DFT results

hexagonal CsCa(CO3)F [#187]
functional: DFT-r2SCAN
density: 3.70 g/cm3
energy above the convex hull of competing phases: 64 meV/atom
cohesion energy: 5.38 eV per atom

triclinic Tl2Pt3SeS3 [#2]
functional: r2SCAN+rVV10
density: 9.92 g/cm3
energy above the convex hull of competing phases: 49 meV/atom
cohesion energy: 4.34 eV per atom

tetragonal ThIr4B4 [#86]
functional: DFT-r2SCAN
density: 14.71 g/cm3
cohesion energy: 7.21 eV per atom
DOS at the Fermi level: 0.30 per eV per atom

hexagonal YWC2 [#194]
functional: DFT-r2SCAN
density: 9.88 g/cm3
energy above the convex hull of competing phases: 136 meV/atom
cohesion energy: 7.08 eV per atom
DOS at the Fermi level: 0.50 per eV per atom